First-principles data

At the r²SCAN, for the best-conducting or the mean polarisation level, Co$_{4}$Fe$_{5}$ (I4/mmm, #139) (remark: above a zero of ε1 at 2.06 eV that is too damped to count) shows a lowest plasmon excitation energy (polarization-averaged or polarized along the best-conducting direction) of 8.85 eV. According to r²SCAN+rVV10, for the best-conducting or the mean polarisation, ThOBr (P4/nmm) (remark: above a zero of ε1 at 1.49 eV that is too damped to count) has a lowest plasmon excitation energy (polarization-averaged or polarized along the best-conducting direction) of 13.99 eV. According to r²SCAN+rVV10, for the best-conducting or the mean polarisation, LaBa$_{4}$O$_{5}$ (I4, #79) has a lowest plasmon excitation energy (polarization-averaged or polarized along the best-conducting direction) of 1.57 eV. According to r²SCAN, for the best-conducting or the mean polarisation, 1T-iridium ditelluride (remark: above a zero of ε1 at 1.90 eV that is too damped to count) has a lowest plasmon excitation energy (polarization-averaged or polarized along the best-conducting direction) of 8.61 eV. According to r²SCAN, for the best-conducting or the mean polarisation, Ti$_{4}$Mg$_{8}$C$_{2}$O$_{9}$N (P$\bar{3}$m1, #164) (remark: above a zero of ε1 at 1.48 eV that is too damped to count) has a lowest plasmon excitation energy (polarization-averaged or polarized along the best-conducting direction) of 18.58 eV. According to r²SCAN+rVV10, for the best-conducting or the mean polarisation, BiSnGa (Pnma, #62) has a lowest plasmon excitation energy (polarization-averaged or polarized along the best-conducting direction) of 13.56 eV. According to r²SCAN+rVV10, for the best-conducting or the mean polarisation, Nd$_{4}$AsTe$_{3}$ (C2/m, #12) (remark: above a zero of ε1 at 1.84 eV that is too damped to count) has a lowest plasmon excitation energy (polarization-averaged or polarized along the best-conducting direction) of 15.48 eV. At the r²SCAN, for the best-conducting or the mean polarisation level, Ac$_{4}$SbS$_{3}$ (C2/m, #12) shows a lowest plasmon excitation energy (polarization-averaged or polarized along the best-conducting direction) of 1.92 eV.